formula; space group; theory; result
Nb2ZrC2; Immm; r2SCAN; "interband part of Im ε(ω) at a photon energy of 0.5 eV 40; interband part of Im ε(ω) at a photon energy of 0.75 eV 24; interband part of Im ε(ω) at a photon energy of 1 eV 23; interband part of Im ε(ω) at a photon energy of 1.25 eV 20; interband part of Im ε(ω) at a photon energy of 1.5 eV 18; interband part of Im ε(ω) at a photon energy of 2 eV 17"
Al3Y2La; P4/mmm; r2SCAN; "interband part of Im ε(ω) at a photon energy of 0.5 eV 9.9; interband part of Im ε(ω) at a photon energy of 0.75 eV 27; interband part of Im ε(ω) at a photon energy of 1 eV 34; interband part of Im ε(ω) at a photon energy of 1.25 eV 35; interband part of Im ε(ω) at a photon energy of 1.5 eV 41; interband part of Im ε(ω) at a photon energy of 2 eV 29"
Ga3InSr4; Pmm2; r2SCAN; "interband part of Im ε(ω) at a photon energy of 3 eV 6.8; interband part of Im ε(ω) at a photon energy of 5 eV 5.0"
Ga2VTa8; C2/m; r2SCAN; "interband part of Im ε(ω) at a photon energy of 0.5 eV 92; interband part of Im ε(ω) at a photon energy of 0.75 eV 63; interband part of Im ε(ω) at a photon energy of 1 eV 48; interband part of Im ε(ω) at a photon energy of 1.25 eV 38; interband part of Im ε(ω) at a photon energy of 1.5 eV 32; interband part of Im ε(ω) at a photon energy of 2 eV 25"